BaMg3Sn2 [#12] by r2SCAN with spin–orbit coupling (remark: The undoped crystal's own electrons and holes change the coefficient by 10 μV/K or more up to 10²¹ per cm³ at 300 K, up to 10²¹ at 600 K and up to 10²¹ at 900 K, and the second set's often at heavier doping and lower temperature too. Those values hang on the overlap, and on giving electrons and holes the same relaxation time. r2SCAN can close a real gap. HSE06 gives these bands no gap) -> thermopower S (undoped, best-conducting direction, 300 K) 9 μV K⁻¹, thermopower S (undoped, best-conducting direction, 600 K) 17 μV K⁻¹, thermopower S (undoped, best-conducting direction, 900 K) 23 μV K⁻¹, undoped Seebeck coefficient along the second-best conducting direction at 300 K 17 μV K⁻¹, undoped Seebeck coefficient along the second-best conducting direction at 600 K 8 μV K⁻¹, undoped Seebeck coefficient along the second-best conducting direction at 900 K -1 μV K⁻¹